Computed values

intermetallic CaAu₅ (F4̄3m)
functional: PBEsol with spin–orbit coupling
ħω_p: 4.3 eV
vF,rms: 0.70 ×10⁶ m/s
total DOS at the Fermi level (both spins): 0.27 per eV per atom
electron-phonon coupling strength: 0.41
electron–phonon transport coupling constant λtr: 0.42
phonon energy at which the cumulative transport electron-phonon coupling reaches half its total: 4.3 meV